glassy 81.9ZrO₂-6.4Al₂O₃-11.7TiO₂ (mol%) by r2SCAN+rVV10 (remark: a learned potential made the glass) → phonon entropy at room temperature 2.16 k_B per atom, ZPVE 71.3 meV/atom
dysprosium osmium boride DyOsB₂ (space group Pnma, #62) by r2SCAN meta-GGA (remark: 4f levels left out) → distance to the convex hull 0.0 meV/atom, density of states at the Fermi level 0.37 per eV per atom, unenhanced Sommerfeld coefficient γ 3.44 mJ/(mol K²), theoretical density 12.56 g cm⁻³, spin-orbit-corrected formation energy per atom -0.648 eV/atom
neodymium oxide Nd₂O₃ (space group Ia3̄, #206) by r2SCAN meta-GGA → molar heat capacity at constant volume at 50 K 19.5 J/(mol K), molar heat capacity at constant volume at 100 K 48.5 J/(mol K), molar heat capacity at constant volume at 200 K 88.0 J/(mol K), molar heat capacity at constant volume at 298 K 104.5 J/(mol K), molar heat capacity at constant volume at 600 K 119.0 J/(mol K), molar heat capacity at constant volume at 1000 K 122.5 J/(mol K); vs experiment: Nd2O3 (hexagonal, P-3m1): heat capacity = 111 J/(mol K)
CrB-type YCo (space group Cmcm, #63) by PBEsol+DMFT → Sommerfeld coefficient γ 6.360 mJ/(mol K²)
IrNiSn4 (space group R-3m) by PBEsol+DMFT → Sommerfeld coefficient γ 6.324 mJ/(mol K²)
VCrRh₂ intermetallic (space group P4/mmm, #123) by r2SCAN meta-GGA → distance to the convex hull 47 meV/atom, atomization energy per atom 5.04 eV/atom, density of states at the Fermi level 0.67 per eV per atom, unenhanced Sommerfeld coefficient γ 6.32 mJ/(mol K²), theoretical density 9.53 g cm⁻³
WNiP2 (space group P63/mmc) by r2SCAN meta-GGA → distance to the convex hull 0.0 meV/atom, atomization energy per atom 5.36 eV/atom, density of states at the Fermi level 0.24 per eV per atom, unenhanced Sommerfeld coefficient γ 2.20 mJ/(mol K²), theoretical density 9.42 g cm⁻³, spin-orbit-corrected formation energy per atom -0.488 eV/atom
La₈Cu₂In intermetallic (space group C2/m, #12) by r2SCAN meta-GGA → distance to the convex hull 22 meV/atom, atomization energy per atom 3.97 eV/atom, density of states at the Fermi level 0.80 per eV per atom, unenhanced Sommerfeld coefficient γ 20.8 mJ/(mol K²), theoretical density 6.60 g cm⁻³